Simulation summary

orthorhombic BiRhO3 in Pnma
functional: PBEsol
unit cell volume: 240.0 Å³
number of formula units Z: 4
volume per atom: 12.00 Å³

monoclinic KAgGe2H6 in Pm
functional: LDA
remark: doubtful: it relaxed to a cell whose proportions differ from the given one's by over 8%
cell volume V (Z = 1): 147.4 Å³

tetragonal SbBO4 in I-4
functional: r²SCAN
unit-cell volume (Z = 2): 157.9 Å³
volume per atom: 13.16 Å³

tetragonal lanthanum dicarbide
functional: LDA
unit cell volume (Z = 2): 96.74 Å³
volume per atom: 16.12 Å³